intermetallic Ca8CdTl2 (space group No. 12) by DFT-r2SCAN -> EFG tensor eigenvalue V_zz for Cd 3.23 ×10²¹ V/m², EFG tensor eigenvalue V_zz for Tl -17.3 ×10²¹ V/m²
potassium aluminum hydride (K3Al2H9) (space group No. 194) by DFT-r2SCAN -> EFG tensor eigenvalue V_zz for Al 1.23 ×10²¹ V/m², η_Q(Al) 0.00, absolute value of the nuclear quadrupole coupling constant of aluminum 4.37 MHz, highest ν_NQR(Al) 1.31 MHz
chromium iron germanide (CrFeGe2) (space group No. 4) by DFT-r2SCAN -> EFG tensor eigenvalue V_zz for Cr 1.22 ×10²¹ V/m², η_Q(Cr) 0.53, absolute value of the nuclear quadrupole coupling constant of chromium 4.44 MHz, highest ν_NQR(Cr) 2.32 MHz, EFG tensor eigenvalue V_zz for Fe -2.45 ×10²¹ V/m², η_Q(Fe) 0.83
cubic Laves phase UMn2 by DFT-r2SCAN -> EFG tensor eigenvalue V_zz for U 0.00 ×10²¹ V/m², EFG tensor eigenvalue V_zz for Mn -5.03 ×10²¹ V/m², η_Q(Mn) 0.00, absolute value of the nuclear quadrupole coupling constant of manganese 40.1 MHz, highest ν_NQR(Mn) 12.0 MHz
calcium copper aluminum germanide (Ca3CuAl3Ge2) (space group No. 189) by DFT-r2SCAN -> EFG tensor eigenvalue V_zz for Ca -0.82 ×10²¹ V/m², η_Q(Ca) 0.94, absolute value of the nuclear quadrupole coupling constant of calcium 0.805 MHz, highest ν_NQR(Ca) 0.156 MHz, EFG tensor eigenvalue V_zz for Cu 1.37 ×10²¹ V/m², η_Q(Cu) 0.00
C14H34B18CoOS4 (space group No. 1) by r2SCAN+rVV10 -> EFG tensor eigenvalue V_zz for Co 15.1 ×10²¹ V/m², η_Q(Co) 0.06, absolute value of the nuclear quadrupole coupling constant of cobalt 154 MHz, highest ν_NQR(Co) 32.9 MHz, EFG tensor eigenvalue V_zz for O 13.0 ×10²¹ V/m², η_Q(O) 0.79
intermetallic Sr3Ag2Bi4 (space group No. 12) by r2SCAN+rVV10 -> EFG tensor eigenvalue V_zz for Ag 6.52 ×10²¹ V/m², η_Q(Ag) 0.00
intermetallic Nb2Co3Ir (space group No. 194) by DFT-r2SCAN -> EFG tensor eigenvalue V_zz for Nb -1.11 ×10²¹ V/m², absolute value of the nuclear quadrupole coupling constant of niobium 8.58 MHz, highest ν_NQR(Nb) 1.39 MHz, EFG tensor eigenvalue V_zz for Co 2.18 ×10²¹ V/m²
intermetallic MnNi7 (space group No. 225) by DFT-r2SCAN -> EFG tensor eigenvalue V_zz for Mn 0.00 ×10²¹ V/m²
ordered Rb0.8Li0.2I (space group No. 166) by r2SCAN+rVV10 -> EFG tensor eigenvalue V_zz for Li 0.042 ×10²¹ V/m², η_Q(Li) 0.00, absolute value of the nuclear quadrupole coupling constant of lithium 0.040 MHz, highest ν_NQR(Li) 0.020 MHz
bismuth iron protactinium oxide (BiFePaO5) (space group No. 15) by r2SCAN+U -> EFG tensor eigenvalue V_zz for Bi 21.2 ×10²¹ V/m², η_Q(Bi) 0.58, absolute value of the nuclear quadrupole coupling constant of bismuth 216 MHz, highest ν_NQR(Bi) 35.0 MHz, EFG tensor eigenvalue V_zz for Fe -9.10 ×10²¹ V/m², η_Q(Fe) 0.94
zirconium tantalum telluride (Zr2TaTe6) (space group No. 12) by r2SCAN+rVV10 -> EFG tensor eigenvalue V_zz for Zr -5.26 ×10²¹ V/m², η_Q(Zr) 0.20, absolute value of the nuclear quadrupole coupling constant of zirconium 22.4 MHz, highest ν_NQR(Zr) 6.66 MHz, EFG tensor eigenvalue V_zz for Ta -17.0 ×10²¹ V/m², η_Q(Ta) 0.44